First-principles data

We ran r2SCAN on θ-dinickel silicide and found that its ratio of the second-largest to the largest principal plasma energy is 1, its solar-weighted absorptance of a planar surface is 43 %, its visible light transmittance of a film 10 nm thick is 35.6 %, its localised surface plasmon Q factor (−ε$_1$/ε$_2$) for 555 nm light is 0.13, its reflectance at 555 nm is 48 % and its reflectance difference between polarizations at 555 nm is 1 points.
When Au$_3$Pd$_2$Ba$_3$ (Cmcm) is calculated with r2SCAN, the ratio of the second-largest to the largest principal plasma energy is 0.94, the solar-weighted absorptance of a planar surface is 54 %, the visible light transmittance of a film 10 nm thick is 43 %, the localised surface plasmon Q factor (−ε$_1$/ε$_2$) for 633 nm light is 0.00, the reflectance at 633 nm is 43 % and the reflectance difference between polarizations at 633 nm is 11 points.
When Pt$_2$LaCaP$_2$ (P$\bar{3}$m1) is calculated with r2SCAN, the ratio of the second-largest to the largest principal plasma energy is 1, the solar-weighted absorptance of a planar surface is 51 %, the visible light transmittance of a film 10 nm thick is 49 %, the localised surface plasmon Q factor (−ε$_1$/ε$_2$) for 633 nm light is 0.00, the reflectance at 633 nm is 44 % and the reflectance difference between polarizations at 633 nm is 21 points.
When Sn$_2$Au$_7$Cs$_4$ (R$\bar{3}$m) is calculated with r2SCAN, the ratio of the second-largest to the largest principal plasma energy is 0.65, the solar-weighted absorptance of a planar surface is 61 %, the visible light transmittance of a film 10 nm thick is 41 %, the localised surface plasmon Q factor (−ε$_1$/ε$_2$) for 633 nm light is 0.00, the reflectance at 633 nm is 29 % and the reflectance difference between polarizations at 633 nm is 8 points.
When Al$_2$Hf$_5$C$_3$ (R$\bar{3}$m) is calculated with r2SCAN, the ratio of the second-largest to the largest principal plasma energy is 1, the solar-weighted absorptance of a planar surface is 49 %, the visible light transmittance of a film 10 nm thick is 33 %, the localised surface plasmon Q factor (−ε$_1$/ε$_2$) for 633 nm light is 0.00, the reflectance at 633 nm is 50 % and the reflectance difference between polarizations at 633 nm is 15 points.
We ran r2SCAN on hexagonal Nd₅CuBi₃ (#193) and found that its ratio of the second-largest to the largest principal plasma energy is 0.39, its solar-weighted absorptance of a planar surface is 54 %, its visible light transmittance of a film 200 nm thick is 0.00 %, its localised surface plasmon Q factor (−ε$_1$/ε$_2$) for 555 nm light is 0.00, its reflectance at 555 nm is 44 % and its reflectance difference between polarizations at 555 nm is 8 points.